Simulation summary

We ran r2SCAN+U on Cu$_{2}$NiO$_{3}$ (space group No. 59) (300 K) and found that its lattice thermal conductivity along the a axis is 24 W/m·K, its phonon thermal conductivity along b is 20 W/m·K and its κ$_{lat}$ (c axis) is 15 W/m·K.
We ran r2SCAN on SrMnSn (space group No. 129) (300 K) and found that its lattice thermal conductivity along the a axis is 4.7 W/m·K, its phonon thermal conductivity along b is 4.7 W/m·K and its κ$_{lat}$ (c axis) is 2.6 W/m·K.
We ran r2SCAN on Y$_{2}$ScSbO$_{7}$ (space group No. 74) (300 K) and found that its lattice thermal conductivity κ$_{L}$ is 2.6 W/m·K, its lattice contribution to thermal conductivity in the isotopically pure limit is 2.6 W/m·K, its κ$_{lat}$ (grain size 100 nm) is 2.0 W/m·K, its thermal diffusivity due to phonons is 1.0 mm²/s, its isochoric volumetric heat capacity is 2.53 MJ/(m³ K) and its heat-capacity-weighted relative anharmonic linewidth (% of phonon frequency) is 5.4.
We ran r2SCAN on Ba$_{5}$Ru$_{2}$O$_{9}$Br$_{2}$ (space group No. 194) (600 K) and found that its lattice thermal conductivity κ$_{L}$ is 0.75 W/m·K, its lattice contribution to thermal conductivity in the isotopically pure limit is 0.75 W/m·K, its κ$_{lat}$ (grain size 100 nm) is 0.70 W/m·K, its thermal diffusivity due to phonons is 0.40 mm²/s, its isochoric volumetric heat capacity is 1.86 MJ/(m³ K) and its heat-capacity-weighted relative anharmonic linewidth (% of phonon frequency) is 6.6.
When FeOCl (space group No. 59) (600 K) is calculated with r2SCAN+U+rVV10, the lattice thermal conductivity along the a axis is 6.9 W/m·K, the phonon thermal conductivity along b is 5.5 W/m·K and the κ$_{lat}$ (c axis) is 0.74 W/m·K.
We ran r2SCAN+U on CoSnO$_{3}$ (space group No. 161) (300 K) and found that its lattice thermal conductivity along the a axis is 14 W/m·K, its phonon thermal conductivity along b is 14 W/m·K and its κ$_{lat}$ (c axis) is 15 W/m·K.
We ran r2SCAN+rVV10 on Sr$_{2}$ZnP$_{2}$ (space group No. 72) (300 K) and found that its lattice thermal conductivity along the a axis is 3.0 W/m·K, its phonon thermal conductivity along b is 2.6 W/m·K and its κ$_{lat}$ (c axis) is 3.1 W/m·K.
We ran r2SCAN on LaY$_{7}$O$_{12}$ (space group No. 24) (600 K) and found that its lattice thermal conductivity along the a axis is 4.5 W/m·K, its phonon thermal conductivity along b is 4.2 W/m·K and its κ$_{lat}$ (c axis) is 4.4 W/m·K.